Calculated properties

Crystal	Space group	Theory	Result
monoclinic BaGeAs2	#15	r²SCAN+rVV10 shifted to the HSE06 gap	refractive index at long wavelengths 3.20; electronic permittivity 10.3; refractive index at 589 nm 4.05; birefringence at long wavelengths 0.064; birefringence at 589 nm 0.381; onset of direct absorption at 1 per μm 1.54 eV
monoclinic Cs2SiTe4	#12	r²SCAN+rVV10 shifted to the HSE06 gap	refractive index at long wavelengths 2.38; electronic permittivity 5.67; refractive index at 589 nm 2.73; birefringence at long wavelengths 0.412; birefringence at 589 nm 0.741; onset of direct absorption at 1 per μm 2.43 eV
rhombohedral NbLaBa2O6	#148	r²SCAN shifted to the HSE06 gap	refractive index at long wavelengths 2.06; electronic permittivity 4.24; refractive index at 589 nm 2.11; birefringence at long wavelengths 0.024; birefringence at 589 nm 0.026; Abbe number 31
TlAcGeS4	P21/m	r²SCAN+rVV10 shifted to the HSE06 gap	refractive index at long wavelengths 2.40; electronic permittivity 5.76; refractive index at 589 nm 2.52; birefringence at long wavelengths 0.070; birefringence at 589 nm 0.082; Abbe number 16
monoclinic MoHfCa2O6	#14	r²SCAN+U shifted to the HSE06 gap	refractive index at long wavelengths 2.17; electronic permittivity 4.71; refractive index at 589 nm 2.25; birefringence at long wavelengths 0.063; birefringence at 589 nm 0.030; onset of direct absorption at 1 per μm 1.91 eV
tetragonal NpRb4O5	#79	r²SCAN shifted to the HSE06 gap	refractive index at long wavelengths 1.75; electronic permittivity 3.05; refractive index at 589 nm 1.78; birefringence at long wavelengths 0.084; birefringence at 589 nm 0.085; Abbe number 35
Cs3InGa8	I-4m2	r²SCAN shifted to the HSE06 gap	refractive index at long wavelengths 5.03; electronic permittivity 25.3; refractive index at 589 nm 4.50; birefringence at long wavelengths 0.784; birefringence at 589 nm 1.998; onset of direct absorption at 1 per μm 0.77 eV
monoclinic Al2InBr8	#12	r²SCAN+rVV10 shifted to the HSE06 gap	refractive index at long wavelengths 2.10; electronic permittivity 4.43; refractive index at 589 nm 1.93; birefringence at long wavelengths 0.344; birefringence at 589 nm 0.135; onset of direct absorption at 1 per μm 0.99 eV
trigonal TmSrIO6	#163	r²SCAN shifted to the HSE06 gap	refractive index at long wavelengths 1.77; electronic permittivity 3.13; refractive index at 589 nm 1.79; birefringence at long wavelengths 0.064; birefringence at 589 nm 0.068; Abbe number 47
monoclinic CsKNiC4N4	#15	r²SCAN shifted to the HSE06 gap	refractive index at long wavelengths 1.64; electronic permittivity 2.69; refractive index at 589 nm 1.67; birefringence at long wavelengths 0.238; birefringence at 589 nm 0.253; Abbe number 38
rhombohedral Fe4CoZnO8	#160	r²SCAN+U shifted to the HSE06 gap	refractive index at long wavelengths 2.22; electronic permittivity 4.91; refractive index at 589 nm 2.34; birefringence at long wavelengths 0.047; birefringence at 589 nm 0.060; onset of direct absorption at 1 per μm 2.93 eV
Cu2HgO4	I41/a	r²SCAN shifted to the HSE06 gap	refractive index at long wavelengths 2.95; electronic permittivity 8.69; refractive index at 589 nm 3.40; birefringence at long wavelengths 0.607; birefringence at 589 nm 0.886; onset of direct absorption at 1 per μm 1.81 eV
orthorhombic FeK3As2	#72	r²SCAN+rVV10 shifted to the HSE06 gap	refractive index at long wavelengths 2.66; electronic permittivity 7.08; refractive index at 589 nm 3.07; birefringence at long wavelengths 0.294; birefringence at 589 nm 0.460; onset of direct absorption at 1 per μm 1.50 eV
tetragonal Bi3SrO4I3	#107	r²SCAN+rVV10 shifted to the HSE06 gap	refractive index at long wavelengths 2.53; electronic permittivity 6.41; refractive index at 589 nm 2.78; birefringence at long wavelengths 0.177; birefringence at 589 nm 0.141; onset of direct absorption at 1 per μm 2.16 eV
monoclinic Cu2Br3Cl	#12	r²SCAN+rVV10 shifted to the HSE06 gap	refractive index at long wavelengths 2.25; electronic permittivity 5.08; refractive index at 589 nm 2.75; birefringence at long wavelengths 0.624; birefringence at 589 nm 1.384; onset of direct absorption at 1 per μm 2.19 eV
orthorhombic BiTl2F5	#71	r²SCAN shifted to the HSE06 gap + spin-orbit coupling	refractive index at long wavelengths 1.83; electronic permittivity 3.37; refractive index at 589 nm 1.89; birefringence at long wavelengths 0.072; birefringence at 589 nm 0.083; Abbe number 20
tetragonal MoPaDyO6	#102	r²SCAN shifted to the HSE06 gap	refractive index at long wavelengths 2.24; electronic permittivity 5.00; refractive index at 589 nm 2.39; birefringence at long wavelengths 0.163; birefringence at 589 nm 0.024; onset of direct absorption at 1 per μm 1.83 eV
rhombohedral C6H12PON3	#160	r²SCAN+rVV10 shifted to the HSE06 gap	refractive index at long wavelengths 1.70; electronic permittivity 2.89; refractive index at 589 nm 1.72; birefringence at long wavelengths 0.066; birefringence at 589 nm 0.069; Abbe number 59
trigonal MgLaKBr6	#163	r²SCAN+rVV10 shifted to the HSE06 gap	refractive index at long wavelengths 1.75; electronic permittivity 3.05; refractive index at 589 nm 1.78; birefringence at long wavelengths 0.032; birefringence at 589 nm 0.036; Abbe number 34
C7H7N3O	P21/c	r²SCAN+rVV10 shifted to the HSE06 gap	refractive index at long wavelengths 1.82; electronic permittivity 3.30; refractive index at 589 nm 1.87; birefringence at long wavelengths 0.424; birefringence at 589 nm 0.483; Abbe number 20
cubic AlIn3F6	#225	r²SCAN shifted to the HSE06 gap	refractive index at long wavelengths 1.97; electronic permittivity 3.89; refractive index at 589 nm 2.09; Abbe number 11; onset of direct absorption at 1 per μm 3.32 eV; calculated onset above band gap 0.31 eV
monoclinic TaOI2Br	#12	r²SCAN+rVV10 shifted to the HSE06 gap	refractive index at long wavelengths 2.47; electronic permittivity 6.12; refractive index at 589 nm 2.85; birefringence at long wavelengths 0.321; birefringence at 589 nm 0.569; onset of direct absorption at 1 per μm 2.25 eV
orthorhombic GaPoBr	#58	r²SCAN+rVV10 shifted to the HSE06 gap	refractive index at long wavelengths 2.69; electronic permittivity 7.26; refractive index at 589 nm 3.13; birefringence at long wavelengths 0.313; birefringence at 589 nm 0.764; onset of direct absorption at 1 per μm 2.09 eV
monoclinic LiPoO2Br	#11	r²SCAN shifted to the HSE06 gap	refractive index at long wavelengths 2.12; electronic permittivity 4.49; refractive index at 589 nm 2.20; birefringence at long wavelengths 0.094; birefringence at 589 nm 0.114; Abbe number 19
Ag2In2TeS3	C2	r²SCAN+rVV10 shifted to the HSE06 gap	refractive index at long wavelengths 2.63; electronic permittivity 6.93; refractive index at 589 nm 2.86; birefringence at long wavelengths 0.052; birefringence at 589 nm 0.108; onset of direct absorption at 1 per μm 1.43 eV
rhombohedral GdRbSe2	#166	r²SCAN+rVV10 shifted to the HSE06 gap	refractive index at long wavelengths 2.28; electronic permittivity 5.21; refractive index at 589 nm 2.44; birefringence at long wavelengths 0.118; birefringence at 589 nm 0.171; Abbe number 9.9
K2YGaBr6	R3	r²SCAN+rVV10 shifted to the HSE06 gap	refractive index at long wavelengths 1.84; electronic permittivity 3.39; refractive index at 589 nm 1.90; birefringence at long wavelengths 0.021; birefringence at 589 nm 0.022; Abbe number 19
monoclinic Tm2HoRb3S6	#12	r²SCAN+rVV10 shifted to the HSE06 gap	refractive index at long wavelengths 2.15; electronic permittivity 4.61; refractive index at 589 nm 2.24; birefringence at long wavelengths 0.079; birefringence at 589 nm 0.099; Abbe number 17
cubic CrFr3F6	#225	r²SCAN+U shifted to the HSE06 gap	refractive index at long wavelengths 1.57; electronic permittivity 2.48; refractive index at 589 nm 1.59; Abbe number 72; onset of direct absorption at 1 per μm 7.33 eV; calculated onset above band gap 1.73 eV
trigonal CaBa3Ge2O6	#164	r²SCAN shifted to the HSE06 gap	refractive index at long wavelengths 2.03; electronic permittivity 4.12; refractive index at 589 nm 2.12; birefringence at long wavelengths 0.040; birefringence at 589 nm 0.087; Abbe number 13
C6H7NO5	P-1	r²SCAN+rVV10 shifted to the HSE06 gap	refractive index at long wavelengths 1.71; electronic permittivity 2.91; refractive index at 589 nm 1.74; birefringence at long wavelengths 0.445; birefringence at 589 nm 0.506; Abbe number 24
triclinic C15H18N4O2	#2	r²SCAN+rVV10 shifted to the HSE06 gap	refractive index at long wavelengths 1.73; electronic permittivity 3.00; refractive index at 589 nm 1.77; birefringence at long wavelengths 0.122; birefringence at 589 nm 0.139; Abbe number 28